First-principles data

With r2SCAN, we obtain for ordered ScSe0.5S0.5 [#160] a plasmonic quality −ε1/ε2 at 633 nm of 0.63, a sunlight absorbed by an opaque piece of 49 %, a daylight through a 10 nm film of 54 %, a width of hyperbolic range of 0.00 eV and a mean interband ε2 from 800 to 2500 nm of 37.